Crystal, Space group, Theory, Mean atomic volume [A^3/atom]
Mg2Hg4SSe5, P3m1, DFT (PBEsol), 27.5